- Cs3SbAsCl9 (P3m1): GGA-PBE unit cell volume 481.4 Å³, number of formula units Z 1
- VSnYS5 (Pbam): r²SCAN+rVV10 conventional cell volume 673.3 Å³, number of atoms in the cell 32
- CB4Cl6O (R3m): r²SCAN+D3(BJ) unit cell volume (hexagonal axes, 36 atoms) 767.3 Å³, volume per atom 21.31 Å³
- B3 MgO: PET-OMat-S+D3(BJ) (machine-learned potential) unit cell volume (8 atoms) 95.76 Å³, volume per atom 11.97 Å³
- CdAs2 (I4122): r²SCAN+rVV10 unit-cell volume 298.8 Å³, number of formula units Z 4
- ZrLa3O (Pm-3m): AM05 unit cell volume (5 atoms) 125.6 Å³
- Co5Fe3 (Imm2): r²SCAN cell volume (Z = 2) 180.6 Å³
- BaCaMg6La4 (I4/mmm): PET-OMat-S (machine-learned potential) conventional cell volume 788.0 Å³, number of formula units Z 2
- GaAgTe2 (P-4m2): r²SCAN cell volume V 122.7 Å³, number of atoms in the cell 4, volume per atom 30.67 Å³
- Bi4O4I3Br (Pm): GGA-PBEsol cell volume 289.0 Å³, number of formula units Z 1, volume per atom 24.08 Å³
- SrIn8 (I4/mmm): GGA-PBEsol volume of the unit cell 478.4 Å³, number of formula units Z 2
- RuI3 (P-31m): LDA (remark: doubtful) unit-cell volume (Z = 2) 239.4 Å³
- BiSrO2Cl (P21/m): r²SCAN+D4 unit-cell volume 216.6 Å³, number of formula units Z 2
- Rh6LiSi4 (P-6m2): r²SCAN volume of the unit cell 153.6 Å³, number of formula units Z 1
- PbZrSrBaO6 (F-43m): LAK unit-cell volume 615.2 Å³, number of formula units Z 4, volume per atom 15.38 Å³
- AgCo2Ru (P3m1): optB86b-vdW cell volume V 52.28 Å³, number of formula units Z 1
- TlCuSe2 (I-42d): optB86b-vdW volume of the conventional unit cell 416.2 Å³, number of atoms in the cell 16, volume per atom 26.01 Å³
- Ca4IBr7 (Cm): r²SCAN unit cell volume (24 atoms) 819.5 Å³
- TiSi2C3 (P63mc): SevenNet-0 (machine-learned potential) unit cell volume (12 atoms) 135.3 Å³
- W2BaNaO6 (P4/mmm): r²SCAN unit-cell volume 124.8 Å³, number of atoms in the cell 10
- NbRuCN (Amm2): BEEF-vdW unit cell volume 171.1 Å³, number of atoms in the cell 16
- 3C-Ag: BLYP volume of the unit cell 77.65 Å³, number of atoms in the cell 4
- NiSbAs (Pmn21): r²SCAN conventional cell volume (Z = 2) 111.5 Å³
- KAsSe2 (Cc): r²SCAN volume of the unit cell 1025 Å³, number of atoms in the cell 32